r2SCAN gives PdCrO2 (R-3m) (remark: in its own antiferromagnetic order) a total spin moment of 0.00 μB per formula unit.

r2SCAN gives Cu2ZnMn5Te8 (P-4m2) a magnetic moment of 23.00 μB per formula unit.

PBEsol predicts that B2 CoGa (Pm-3m, cubic) has a magnetic moment per formula unit of 0.00 μB.

r2SCAN predicts that Pd3Ag5Cd8 (Pmm2, orthorhombic) has a total spin moment per formula unit of 0.00 μB.

r2SCAN predicts that Bi2Mg4O9 (Pbcn, orthorhombic) has a total magnetic moment of 0.00 μB/formula unit.

PBEsol gives zirconium dodecaboride (ZrB12) (Fm-3m, cubic) a net magnetic moment of 0.00 μB per formula unit.

r2SCAN+rVV10 predicts that VTeSe (C2/m, monoclinic) has a net magnetisation per formula unit of 0.00 μ_B.

r2SCAN predicts that CaPbMg14Te16 (Pmm2, orthorhombic) has a net magnetic moment of 0.00 μB per formula unit.